According to DFT (r2SCAN), B$_{3}$Sc$_{2}$ in I4/mmm has a cell volume of 135.5 Å³ and a number of formula units Z of 2.

At the DFT-PBE level, Te (tellurium) in Pm-3m shows a cell volume V of 32.51 Å³ and a number of atoms in the cell of 1.

According to DFT-PBEsol, Ca$_{2}$IrRuSn$_{4}$ in Pm has a cell volume V of 174.3 Å³, a number of atoms in the cell of 8 and a volume per atom of 21.79 Å³.

According to PET-OMat-S (machine-learned potential), MgScAu2 in Fm-3m has a unit cell volume of 299.9 Å³, a number of atoms in the cell of 16 and a volume per atom of 18.74 Å³.

At the DFT-PBEsol level, Ge$_{2}$NiPd$_{2}$Ti in P-4m2 shows a volume of the conventional unit cell (Z = 1) of 88.91 Å³ and a volume per atom of 14.82 Å³.

According to DFT-PBEsol, Au$_{4}$Fr$_{4}$SSe$_{3}$ in Imm2 has a cell volume of 868.6 Å³, a number of formula units Z of 2 and a volume per atom of 36.19 Å³.

According to r2SCAN+rVV10, wurtzite silver bromide has a volume of the unit cell (Z = 2) of 119.0 Å³.

According to DFT (r2SCAN), LiMgPdSi in F-43m has a volume of the unit cell of 227.4 Å³, a number of atoms in the cell of 16 and a volume per atom of 14.21 Å³.

According to HSE12, Mg$_{2}$O$_{8}$SiSnZn$_{2}$ in C2/m has a cell volume of 292.4 Å³ and a number of atoms in the cell of 28.

According to AM05, CdPdSr$_{2}$ in P4/mmm has a volume of the unit cell of 111.7 Å³ and a number of formula units Z of 1.

According to DFT (r2SCAN), Li$_{2}$BeSiO$_{4}$ (lithium beryllium silicate) in C222$_{1}$ has a unit cell volume of 287.7 Å³, a number of formula units Z of 4 and a volume per atom of 8.990 Å³.

According to TM, WC-type osmium monoboride has a cell volume (Z = 1) of 20.44 Å³.